| Formula | Space group | Method | Drude plasma frequency [eV] | Root mean square (RMS) electron velocity on the Fermi surface [×10⁵ m/s] | ρ0λ product [×10⁻¹⁶ Ω m²] | Minimum plasma frequency [eV] | Largest principal plasma frequency [eV] | ρλ product along the best axis [×10⁻¹⁶ Ω m²] |
|---|---|---|---|---|---|---|---|---|
| InPt2La | No. 38 | r²SCAN | 3.88 | 6.95 | 24.3 | 1.83 | 4.79 | 16.0 |
| La6Mg5Ag | Cmmm | r²SCAN | 2.70 | 3.14 | 23.3 | 2.62 | 2.80 | 22.8 |
| Rh4MnCa2Sb3 | No. 115 | r²SCAN | 2.36 | 2.92 | 28.2 | 1.36 | 2.72 | 21.2 |
| Ni8MgY3 | No. 160 | r²SCAN | 2.79 | 2.76 | 18.3 | 2.72 | 2.82 | 18.2 |